Ga2Zn7Pt7Ni2 (Cmmm, #65) by r2SCAN → unit cell volume (36 atoms) 494.6 Å³, volume per atom 13.74 Å³